P63/mmc Ho(0001) on C2/m HgCdO2(100) by r2SCAN+rVV10 => closest atomic contact across the interface 2.16 Å, interface dipole -1.22 eV
Pm-3m ThTe(110) on C2/m BiS2(110) by r2SCAN+rVV10 => closest atomic contact across the interface 2.69 Å
RhTe(10-11) (P6_3/mmc)/Bi2Se3O10(11-1) (C2/c) junction by r2SCAN+rVV10 => closest atomic contact across the interface 2.15 Å, interface dipole -1.13 eV
Fm-3m VH2(110) on I4/mmm Ba2ZnN2(110) by r2SCAN+rVV10 => closest atomic contact across the interface 1.74 Å, interface dipole 1.99 eV
Im-3m W(110) on Pnma Ca3SiO(001) by r2SCAN+rVV10 => closest atomic contact across the interface 2.99 Å, interface dipole 2.54 eV
TiAl(101) (P4/mmm)/In4Sn3O12(001) (P-1) junction by r2SCAN+rVV10 => closest atomic contact across the interface 1.75 Å, interface dipole -0.42 eV
P3121 GeO2(10-10) on Pca21 Bi2MoO6(120) by r2SCAN+rVV10 => closest atomic contact across the interface 1.76 Å, interface dipole 1.27 eV
Cu3VS4(110) (P-43m)/Ca2Nb2O7(110) (Fd-3m) junction by r2SCAN+rVV10 => closest atomic contact across the interface 1.91 Å
ZrMo2(110) (Fd-3m)/CaSnO3(100) (Pnma) junction by r2SCAN+rVV10 => closest atomic contact across the interface 2.03 Å, interface dipole 0.11 eV
BaNiF6(11-20) (R-3m)/BaAu2P4(001) (Fddd) junction by r2SCAN+rVV10 => closest atomic contact across the interface 1.63 Å
Ga2S3(010) (Cc)/AgScO2(11-20) (R-3m) junction by r2SCAN+rVV10 => closest atomic contact across the interface 1.87 Å
Fm-3m Au(111) on P63/mmc GaS(0001) by r2SCAN+rVV10 => closest atomic contact across the interface 2.81 Å, interface dipole 0.822 eV
HfB2(0001) (P6/mmm)/Zn2PN3(100) (Cmc2_1) junction by r2SCAN+rVV10 => closest atomic contact across the interface 2.36 Å, interface dipole 1.50 eV
Ti5Si3(10-10) (P6_3/mcm)/CdTe(110) (F-43m) junction by r2SCAN+rVV10 => closest atomic contact across the interface 2.70 Å, interface dipole -0.58 eV
Zr3Al3C5(0001) (P6_3/mmc)/K2Te(111) (Fm-3m) junction by r2SCAN+rVV10 => closest atomic contact across the interface 3.02 Å, interface dipole 1.87 eV
Hf5Si3(10-10) (P6_3/mcm)/SnTe(110) (Fm-3m) junction by r2SCAN+rVV10 => closest atomic contact across the interface 2.66 Å, interface dipole -0.57 eV
Ru(10-11) (P6_3/mmc)/4H SiC(11-20) junction by r2SCAN+rVV10 => closest atomic contact across the interface 2.05 Å, interface dipole 0.21 eV
HoHg(100) (Pm-3m)/Si2CN4(100) (Aea2) junction by r2SCAN+rVV10 => closest atomic contact across the interface 2.29 Å, interface dipole -0.67 eV
Nb5B6(010) (Cmmm)/MgTe(10-10) (P6_3mc) junction by r2SCAN+rVV10 => closest atomic contact across the interface 2.70 Å, interface dipole -0.39 eV
YB12(111) (Fm-3m)/Y2C(0001) (R-3m) junction by r2SCAN+rVV10 => closest atomic contact across the interface 2.45 Å
Cu3NbS4(110) (P-43m)/BN(110) (F-43m) junction by r2SCAN+rVV10 => closest atomic contact across the interface 1.92 Å
CoGe(001) (C2/m)/AlGaAs2(001) (P-4m2) [zincblende (100)] junction by r2SCAN+rVV10 => closest atomic contact across the interface 2.33 Å
Rh(110) (Fm-3m)/YAlO3(001) (Pnma) junction by r2SCAN+rVV10 => closest atomic contact across the interface 2.01 Å, interface dipole -0.123 eV
Pm-3n V3Sn(100) on Pnma Ca2Ge(001) by r2SCAN+rVV10 => closest atomic contact across the interface 2.42 Å, interface dipole 0.93 eV
Ccce AuSn4(010) on I4/mmm Ba2ZrO4(001) by r2SCAN+rVV10 => closest atomic contact across the interface 2.14 Å, interface dipole 2.51 eV
Cmce Ga(100) on P63mc MgTe(10-10) by r2SCAN+rVV10 => closest atomic contact across the interface 2.76 Å, interface dipole -0.24 eV
YZn(110) (Pm-3m)/AlSb(110) (F-43m) junction by r2SCAN+rVV10 => closest atomic contact across the interface 2.60 Å, interface dipole -0.62 eV
Mo(110) (Im-3m)/AlPO4(0001) (P3_121) junction by r2SCAN+rVV10 => closest atomic contact across the interface 2.17 Å
VRh3(110) (Pm-3m)/HoNiSb(110) (F-43m) junction by r2SCAN+rVV10 => closest atomic contact across the interface 2.39 Å, interface dipole 0.41 eV
CuAu3(111) (Pm-3m)/Hf2N2S(0001) (P-3m1) junction by r2SCAN+rVV10 => closest atomic contact across the interface 2.12 Å, interface dipole 0.79 eV
Fm-3m ErSb(100) on Fd-3m ZnGa2O4(100) by r2SCAN+rVV10 => closest atomic contact across the interface 2.10 Å, interface dipole -0.84 eV
NbAs(001) (I4_1md)/TiAl(101) (P4/mmm) junction by r2SCAN+rVV10 => closest atomic contact across the interface 2.69 Å